DFT results

formula & space group & functional & result \\
\hline
Sr$_{5}$O$_{3}$ & No. 139 & DFT (r2SCAN) & volume of the conventional unit cell (Z = 2) 389.1 Å³ \\
ZrSnTe & No. 129 & DFT (r2SCAN) & cell volume V (Z = 2) 147.3 Å³ \\
defect chalcopyrite ZnGa$_{2}$Te$_{4}$ & - & DFT (r2SCAN) & unit cell volume 431.1 Å³; number of formula units Z 2 \\
Bi₂IrNi₄Ta & P4/mmm & DFT (r2SCAN) & volume of the unit cell (Z = 1) 157.0 Å³ \\